Calculated properties

Q: What does r2SCAN give for AlNa3As2 (Ibam, #72)?
A: The unit-cell volume (Z = 4) is 577.7 Å³.

Q: What does PBEsol give for Sr4AsP3F4 (Cm) (remark: doubtful: it relaxed to a cell whose proportions differ from the given one's by over 8%)?
A: The unit cell volume is 457.3 Å³, the number of atoms in the cell is 24 and the volume per atom is 19.06 Å³.

Q: What does r2SCAN give for YGeBr (P4/nmm, #129)?
A: The volume of the conventional unit cell is 147.3 Å³, the number of atoms in the cell is 6 and the volume per atom is 24.55 Å³.

Q: What does PBEsol give for W4Ta2C3N3 (P3m1, #156)?
A: The unit-cell volume (12 atoms) is 125.2 Å³.